Calculated properties

Compound	Symmetry	System	Functional	Remark	Result
hexagonal LaCuSi	P6₃/mmc	n-type carriers	HSE06 + spin-orbit coupling	-	Seebeck coefficient at 600 K (doping 1e+18 per cm³) -25 μV/K; Seebeck coefficient at 600 K (doping 1e+19 per cm³) -25 μV/K; Seebeck coefficient at 600 K (doping 1e+20 per cm³) -25 μV/K; Seebeck coefficient at 600 K (doping 1e+21 per cm³) -26 μV/K
trigonal SrBi₂O₆	P-31m	n-type carriers	r2SCAN + spin-orbit coupling	-	Seebeck coefficient at 600 K (doping 1e+18 per cm³) -476 μV/K; Seebeck coefficient at 600 K (doping 1e+19 per cm³) -281 μV/K; Seebeck coefficient at 600 K (doping 1e+20 per cm³) -114 μV/K
ZnAl4As4Se	R3m	holes	HSE06 + spin-orbit coupling	-	Seebeck coefficient at 600 K (doping 1e+18 per cm³) 550 μV/K; Seebeck coefficient at 600 K (doping 1e+19 per cm³) 355 μV/K; Seebeck coefficient at 600 K (doping 1e+20 per cm³) 183 μV/K; Seebeck coefficient at 600 K (doping 1e+21 per cm³) 78 μV/K
tetragonal Na₂La₂Ti₃O₁₀	I4/mmm	n-type carriers	HSE06 + spin-orbit coupling	-	Seebeck coefficient at 600 K (doping 1e+18 per cm³) -525 μV/K; Seebeck coefficient at 600 K (doping 1e+19 per cm³) -327 μV/K; Seebeck coefficient at 600 K (doping 1e+20 per cm³) -132 μV/K
rhombohedral KTlO₂	R-3m	n-type carriers	r2SCAN + spin-orbit coupling	-	Seebeck coefficient at 600 K (doping 1e+18 per cm³) -442 μV/K; Seebeck coefficient at 600 K (doping 1e+19 per cm³) -249 μV/K; Seebeck coefficient at 600 K (doping 1e+20 per cm³) -92 μV/K
orthorhombic Sr₃In₂P₄	Pnnm	holes in the valence band	r2SCAN + spin-orbit coupling	The undoped crystal's own electrons and holes change the coefficient by 10 μV/K or more up to 10¹⁸ per cm³ at 900 K, and the second set's often at heavier doping and lower temperature too. Those values hang on the gap, and on giving electrons and holes the same relaxation time. r2SCAN usually makes a gap too narrow. HSE06 gives these bands a gap of 1.33 eV	Seebeck coefficient at 600 K (doping 1e+18 per cm³) 569 μV/K; Seebeck coefficient at 600 K (doping 1e+19 per cm³) 374 μV/K; Seebeck coefficient at 600 K (doping 1e+20 per cm³) 196 μV/K; Seebeck coefficient at 600 K (doping 1e+21 per cm³) 77 μV/K
rhombohedral CsMgH₃	R-3m	n-type carriers	r2SCAN + spin-orbit coupling	-	Seebeck coefficient at 600 K (doping 1e+18 per cm³) -465 μV/K; Seebeck coefficient at 600 K (doping 1e+19 per cm³) -271 μV/K; Seebeck coefficient at 600 K (doping 1e+20 per cm³) -104 μV/K
cubic Tl₃ScF₆	Fm-3m	n-type carriers	r2SCAN + spin-orbit coupling	-	Seebeck coefficient at 600 K (doping 1e+18 per cm³) -691 μV/K; Seebeck coefficient at 600 K (doping 1e+19 per cm³) -493 μV/K; Seebeck coefficient at 600 K (doping 1e+20 per cm³) -296 μV/K; Seebeck coefficient at 600 K (doping 1e+21 per cm³) -112 μV/K
orthorhombic Ba₂InSbSe₅	Cmc2₁	holes in the valence band	HSE06 + spin-orbit coupling	-	Seebeck coefficient at 600 K (doping 1e+18 per cm³) 608 μV/K; Seebeck coefficient at 600 K (doping 1e+19 per cm³) 410 μV/K; Seebeck coefficient at 600 K (doping 1e+20 per cm³) 218 μV/K; Seebeck coefficient at 600 K (doping 1e+21 per cm³) 49 μV/K
rhombohedral Zn₃GaRhO₆	R3m	holes in the valence band	HSE06 + spin-orbit coupling	The holes are so heavy that they may hop rather than move in bands, which the calculation assumes	Seebeck coefficient at 600 K (doping 1e+18 per cm³) 770 μV/K; Seebeck coefficient at 600 K (doping 1e+19 per cm³) 571 μV/K; Seebeck coefficient at 600 K (doping 1e+20 per cm³) 372 μV/K; Seebeck coefficient at 600 K (doping 1e+21 per cm³) 162 μV/K
monoclinic strontium pyrovanadate	C2/m	holes in the valence band	r2SCAN + spin-orbit coupling	-	Seebeck coefficient at 600 K (doping 1e+18 per cm³) 772 μV/K; Seebeck coefficient at 600 K (doping 1e+19 per cm³) 574 μV/K; Seebeck coefficient at 600 K (doping 1e+20 per cm³) 377 μV/K; Seebeck coefficient at 600 K (doping 1e+21 per cm³) 190 μV/K
tetragonal BeCdSn₂As₄	I-42m	n-type carriers	r2SCAN + spin-orbit coupling	The undoped crystal's own electrons and holes change the coefficient by 10 μV/K or more up to 10¹⁸ per cm³ at 600 K and up to 10¹⁹ at 900 K, and the second set's often at heavier doping and lower temperature too. Those values hang on the gap, and on giving electrons and holes the same relaxation time. r2SCAN usually makes a gap too narrow. HSE06 gives these bands a gap of 0.60 eV	Seebeck coefficient at 600 K (doping 1e+18 per cm³) -240 μV/K; Seebeck coefficient at 600 K (doping 1e+19 per cm³) -214 μV/K; Seebeck coefficient at 600 K (doping 1e+20 per cm³) -81 μV/K
trigonal AgMgGaF₆	P-31c	holes in the valence band	r2SCAN + spin-orbit coupling	The holes are so heavy that they may hop rather than move in bands, which the calculation assumes	Seebeck coefficient at 600 K (doping 1e+18 per cm³) 853 μV/K; Seebeck coefficient at 600 K (doping 1e+19 per cm³) 654 μV/K; Seebeck coefficient at 600 K (doping 1e+20 per cm³) 456 μV/K; Seebeck coefficient at 600 K (doping 1e+21 per cm³) 256 μV/K
DyTiO3Cl	C2/m	electrons	r2SCAN + spin-orbit coupling	The electrons are so heavy that they may hop rather than move in bands, which the calculation assumes	Seebeck coefficient at 600 K (doping 1e+18 per cm³) -776 μV/K; Seebeck coefficient at 600 K (doping 1e+19 per cm³) -577 μV/K; Seebeck coefficient at 600 K (doping 1e+20 per cm³) -378 μV/K; Seebeck coefficient at 600 K (doping 1e+21 per cm³) -177 μV/K
orthorhombic K₂AgAs	Cmcm	n-type carriers	r2SCAN + spin-orbit coupling	-	Seebeck coefficient at 600 K (doping 1e+18 per cm³) -512 μV/K; Seebeck coefficient at 600 K (doping 1e+19 per cm³) -316 μV/K; Seebeck coefficient at 600 K (doping 1e+20 per cm³) -145 μV/K; Seebeck coefficient at 600 K (doping 1e+21 per cm³) -67 μV/K
orthorhombic Y₃Pd₂Si₃	Cmcm	n-type carriers	r2SCAN + spin-orbit coupling	The undoped crystal's own electrons and holes change the coefficient by 10 μV/K or more up to 10²¹ per cm³ at 300 K, up to 10²¹ at 600 K and up to 10²¹ at 900 K, and the second set's often at heavier doping and lower temperature too. Those values, of which some even have their sign reversed, hang on the overlap, and on giving electrons and holes the same relaxation time. HSE06 gives these bands no gap	Seebeck coefficient at 600 K (doping 1e+18 per cm³) 9 μV/K; Seebeck coefficient at 600 K (doping 1e+19 per cm³) 9 μV/K; Seebeck coefficient at 600 K (doping 1e+20 per cm³) 9 μV/K; Seebeck coefficient at 600 K (doping 1e+21 per cm³) 9 μV/K
monoclinic CuMo₂SbO₈	C2/c	holes in the valence band	r2SCAN + spin-orbit coupling	The undoped crystal's own electrons and holes change the coefficient by 10 μV/K or more up to 10¹⁹ per cm³ at 600 K and up to 10²⁰ at 900 K, and the second set's often at heavier doping and lower temperature too. Those values, of which some even have their sign reversed, hang on the gap, and on giving electrons and holes the same relaxation time. r2SCAN usually makes a gap too narrow. HSE06 gives these bands a gap of 1.51 eV; The holes are so heavy that they may hop rather than move in bands, which the calculation assumes	Seebeck coefficient at 600 K (doping 1e+18 per cm³) -342 μV/K; Seebeck coefficient at 600 K (doping 1e+19 per cm³) 491 μV/K; Seebeck coefficient at 600 K (doping 1e+20 per cm³) 400 μV/K; Seebeck coefficient at 600 K (doping 1e+21 per cm³) 200 μV/K
orthorhombic InAlN₂	Pna2₁	n-type carriers	HSE06 + spin-orbit coupling	-	Seebeck coefficient at 600 K (doping 1e+18 per cm³) -398 μV/K; Seebeck coefficient at 600 K (doping 1e+19 per cm³) -208 μV/K; Seebeck coefficient at 600 K (doping 1e+20 per cm³) -69 μV/K